Simulation summary

We ran r²SCAN+SOC on n-type carriers in Ba<sub>2</sub>ZnS<sub>3</sub> (Pnma, No. 62) and found that its Seebeck coefficient S at T = 300 K and doping concentration 1e+18 cm⁻³ is -443 μV/K, its Seebeck coefficient S at T = 300 K and doping concentration 1e+19 cm⁻³ is -250 μV/K, its Seebeck coefficient S at T = 300 K and doping concentration 1e+20 cm⁻³ is -92 μV/K and its Seebeck coefficient S at T = 300 K and doping concentration 1e+21 cm⁻³ is -28 μV/K.
When positive charge carriers (holes) in monoclinic germanium phosphide is calculated with HSE06+SOC, the Seebeck coefficient S at T = 600 K and doping concentration 1e+18 cm⁻³ is 555 μV/K, the Seebeck coefficient S at T = 600 K and doping concentration 1e+19 cm⁻³ is 358 μV/K, the Seebeck coefficient S at T = 600 K and doping concentration 1e+20 cm⁻³ is 172 μV/K and the Seebeck coefficient S at T = 600 K and doping concentration 1e+21 cm⁻³ is 35 μV/K.
When HfZr3C2Te2 (P3m1) is calculated with DFT (r2SCAN), the R(450 nm) is 35 %, the R(550 nm) is 41 %, the R(633 nm) is 49 % and the R(650 nm) is 50 %.
We ran DFT (PBEsol) on RuMn2Al3 (P4/mmm) and found that its mean atomic volume is 12.8 Å³ per atom.
We ran DFT (r2SCAN) on TiNbZnIn (Pmmm, No. 47) and found that its absorption cross section per particle volume (C<sub>abs</sub>/V) for a small sphere immersed in water, 400 to 700 nm is 14 μm²/μm³ and its absorption cross section per particle volume (C<sub>abs</sub>/V) for a small sphere immersed in water, 700 to 1350 nm is 6.0 μm²/μm³.
We ran DFT (r2SCAN) on AgIr<sub>5</sub>S<sub>8</sub> (F-43m, No. 216) and found that its plasma frequency ω<sub>p</sub> is 1.20 eV, its root-mean-square Fermi velocity is 1.54 ×10⁵ m/s, its product of resistivity and mean free path is 57.7 ×10⁻¹⁶ Ω m² and its degree of spin polarization of the current is 100 %.
When positive charge carriers (holes) in calcium pyroniobate (C2/m, No. 12) is calculated with r²SCAN+SOC, the maximum PF/τ at 300 K is 22 ×10¹⁰ W/(m K² s), the maximum PF/τ at 600 K is 29 ×10¹⁰ W/(m K² s) and the maximum PF/τ at 900 K is 29 ×10¹⁰ W/(m K² s).
We ran rVV10 on nitrogen (C2/c, No. 15) (P = 6 GPa) and found that its lowest zone-center optical phonon frequency (negative if imaginary) is 118.6 1/cm.
We ran mBEEF on MgTi<sub>3</sub>Ir<sub>2</sub>NiIn<sub>2</sub> (Amm2, No. 38) and found that its theoretical bandgap energy is 0.00 eV.
We ran r²SCAN+rVV10 on lithium hydrogen sulfate (P2<sub>1</sub>/c, No. 14) and found that its mean Bader charge on lithium atoms is 0.91 e, its mean Bader charge on hydrogen atoms is 0.66 e, its mean Bader charge on sulfur atoms is 4.10 e and its mean Bader charge on oxygen atoms is -1.42 e.
We ran DFT (r2SCAN) on NbSn<sub>2</sub> (Fddd, No. 70) and found that its magnetization M is 0.00 μB/atom.
When Rh<sub>3</sub>Cu (I4/mmm, No. 139) is calculated with DFT (r2SCAN), the elastic modulus c<sub>11</sub> is 348 GPa, the elastic modulus c<sub>12</sub> is 205 GPa, the elastic modulus c<sub>13</sub> is 195 GPa, the elastic modulus c<sub>33</sub> is 360 GPa, the elastic modulus c<sub>44</sub> is 145 GPa and the elastic modulus c<sub>66</sub> is 140 GPa.
When ordered Hg<sub>0.5</sub>Cd<sub>0.5</sub>Cl (R-3m, No. 166) is calculated with r²SCAN+SOC, the spin splitting ΔE<sub>VB</sub> is 0.00 meV, the k-linear spin-splitting coefficient of the valence band is 0.00 eV Å, the energy separation of the spin-split conduction bands is 0.00 meV and the CB spin-splitting coefficient α is 0.00 eV Å.
We ran DFT (r2SCAN) on MnBe3 (Pm-3m) and found that its largest site-resolved magnetic moment is 1.70 Bohr magnetons, its magnetization is 0.00 T, its magnitude of the spin polarisation of the Fermi-level density of states is 0.00 % and its energetic preference for ferromagnetism over the lowest-lying alternative ordering is -15 meV per magnetic atom.
When the (001) surface of Fe5SiB2 (I4/mcm) is calculated with DFT (r2SCAN), the surface energy γ is 2.30 J m-2.
We ran DFT (r2SCAN) on LaYPd4Sn2 (R-3m) and found that its V<sub>zz</sub>(Sn) is 12.6 ×10²¹ V/m² and its η of the EFG at Sn is 0.00.
When Ca2FePt4Ge3 (P-4m2) is calculated with r²SCAN+SOC, the orbital contribution to the Ca magnetic moment with spins oriented along the c axis is -0.003 Bohr magnetons, the orbital contribution to the Fe magnetic moment with spins oriented along the c axis is 0.063 Bohr magnetons, the local orbital moment on Ca for spin quantisation along the a axis is -0.002 Bohr magnetons and the local orbital moment on Fe for spin quantisation along the a axis is 0.050 Bohr magnetons.
We ran r²SCAN+U+rVV10 on UTiI<sub>6</sub> (C2/m, No. 12) and found that its ΔE<sub>hull</sub> is 30 meV atom⁻¹, its theoretical density is 5.31 g/cm³ and its ΔH<sub>f</sub> (incl. SOC) is -1.050 eV atom⁻¹.
When Cd<sub>3</sub>AsI<sub>3</sub> (Pm, No. 6) is calculated with r²SCAN+rVV10, the theoretical density is 5.13 g/cm³, the energy above the convex hull of competing phases is 15 meV atom⁻¹ and the E<sub>coh</sub> per atom is 2.13 eV atom⁻¹.
When NaCuCdF<sub>6</sub> (P-31c, No. 163) is calculated with DFT (r2SCAN), the Cu–F nearest-neighbor distance is 1.89 angstrom, the Cd–F nearest-neighbor distance is 2.23 angstrom and the Na–F nearest-neighbor distance is 2.33 angstrom.
When CuFe5Se8 (F-43m) is calculated with AM05 (remark: doubtful), the magnetization M is 0.19 μB/atom.
When Sc<sub>3</sub>MgZn<sub>4</sub> (I4/mmm, No. 139) is calculated with DFT (r2SCAN), the unscreened free-electron (Drude) plasma energy is 3.49 eV, the lowest unscreened intraband plasma energy over electric-field directions is 3.40 eV, the ħω of the lowest plasmon is 13.35 eV, the solar absorptance of an opaque sample is 44 %, the fraction of daylight transmitted by a 10-nm-thick film is 28 % and the hyperbolic spectral bandwidth Δ(ħω) is 0.00 eV.
When ZrCo<sub>2</sub>Ni<sub>4</sub> (I4/mmm, No. 139) is calculated with DFT (r2SCAN), the interband part of Im ε(ω) at a photon energy of 3 eV is 17 and the interband part of Im ε(ω) at a photon energy of 5 eV is 7.1.
When Ag<sub>2</sub>CaSnCl<sub>6</sub> (R3, No. 146) is calculated with DFT (PBEsol), the compression modulus is 39 GPa.
When Sc<sub>4</sub>TiCo<sub>5</sub> (P4/mmm, No. 123) is calculated with DFT (r2SCAN), the electron occupation of the 3d subshell per scandium atom is 2.0, the mean energy of the filled scandium 3d states measured from the Fermi level is -1.72 eV, the electron occupation of the 3d subshell per titanium atom is 2.9, the mean energy of the filled titanium 3d states measured from the Fermi level is -2.11 eV, the electron occupation of the 3d subshell per cobalt atom is 7.9 and the mean energy of the filled cobalt 3d states measured from the Fermi level is -1.77 eV.
We ran DFT (PBEsol) on MgCr<sub>5</sub>S<sub>8</sub> (F-43m, No. 216) and found that its a-axis lattice constant is 9.998 angstrom, its theoretical density is 3.594 g/cm³ and its average nearest-neighbour interatomic distance is 2.361 angstrom.
When YCo<sub>2</sub>Si<sub>2</sub> (I4/mmm, No. 139) is calculated with hybrid DFT (HSE06), the lowest zone-center optical phonon frequency (negative if imaginary) is 180.6 1/cm.
We ran vdW-DF3-opt2 on Pt<sub>3</sub>Pd<sub>2</sub>Cu (P-3m1, No. 164) (P = 3 GPa) and found that its mean atomic volume is 14.4 Å³ per atom.
When RbTaF<sub>3</sub> (Pm-3m, No. 221) is calculated with DFT (PBEsol), the lowest zone-center optical phonon frequency (negative if imaginary) is 70.97 1/cm.
When Cu as a dilute alloying solute in Hf<sub>2</sub>Zr<sub>2</sub>N<sub>3</sub> (C2/m, No. 12) is calculated with DFT (r2SCAN), the ΔH<sub>sol</sub>(Cu) is 1.93 eV, the E<sub>sol</sub>(Cu) at the solubility limit is 2.38 eV, the Cu impurity relaxation volume Ω<sub>rel</sub> is 12.5 Å^3 and the heat of solution at saturation minus that from the element is 0.45 eV.
We ran r²SCAN+rVV10 on EuY<sub>2</sub>Te<sub>4</sub> (P2/m, No. 10) and found that its density of states at the Fermi level is 0.16 per eV per atom.
We ran DFT (r2SCAN) on NaSr<sub>3</sub>Gd(PO<sub>4</sub>)<sub>3</sub>F (P-3, No. 147) and found that its V<sub>zz</sub>(Na) is -1.11 ×10²¹ V/m², its η of the EFG at Na is 0.00, its absolute value of the nuclear quadrupole coupling constant of sodium is 2.80 MHz, its highest Na NQR frequency is 1.40 MHz, its V<sub>zz</sub>(Sr) is 4.72 ×10²¹ V/m² and its η of the EFG at Sr is 0.46.